- monoclinic NiScF₅ (C2/c): DFT-HSE06 calculated bandgap energy 6.31 eV
- orthorhombic K₂NaCdBr₅ (Cmc2₁): DFT-HSE06 calculated bandgap energy 3.93 eV
- orthorhombic AuRhSnSe₃ (Cmcm): DFT-r2SCAN calculated bandgap energy 0.00 eV
- rhombohedral InGaNAs (R3m), -2% biaxial strain parallel to (0001): DFT-HSE06 calculated bandgap energy 0.00 eV
- orthorhombic LaPdZn (Pnma): DFT-HSE06 calculated bandgap energy 0.00 eV
- tetragonal ordered Ba₀.₅Sr₀.₅Ca₂PAs (I4mm): AK13 calculated bandgap energy 2.72 eV
- orthorhombic Pd₅AuBi₄ (Immm), constrained to the Pd₅AuSn₄ lattice: DFT-PBEsol calculated bandgap energy 0.00 eV
- Na2GaTiCl6 (P1): DFT-HSE06 calculated bandgap energy 2.38 eV